First-principles data

[DFT-LDA] CTe2 [Pbcn], at 1 GPa: volume = 28.3 Å³/atom
[r²SCAN+rVV10] monoclinic CsPbHgBr3 [#12]: volume = 36.0 Å³/atom
[DFT-LDA] monoclinic At2Cl [#5]: volume = 37.1 Å³/atom
[r²SCAN+rVV10] monoclinic Rb4Ba2SnSb4 [#9]: volume = 42.9 Å³/atom
[vdW-DF-cx] rhombohedral As4Te2S [#166]: volume = 23.7 Å³/atom
[r2SCAN meta-GGA] orthorhombic BaCaPb [#62]: volume = 38.9 Å³/atom
[r2SCAN meta-GGA] rhombohedral Al3B2As5 [#160], (10-10)-plane biaxial strain: +2.4%: volume = 19.9 Å³/atom
[r2SCAN meta-GGA] hexagonal Er3Co2Ga4 [#174]: volume = 17.9 Å³/atom
[r2SCAN meta-GGA] monoclinic Pt7Ag4 [#8]: volume = 15.9 Å³/atom
[r2SCAN meta-GGA] orthorhombic MgZnO2 [#26]: volume = 11.8 Å³/atom
[rMS-RPBEl] tetragonal TaAu [#129], (4+4) SL: volume = 17.4 Å³/atom
[DFT (PBEsol)] monoclinic Ag2HgSiSe3Te [#8], (010)-plane biaxial strain: -0.75%: volume = 26.2 Å³/atom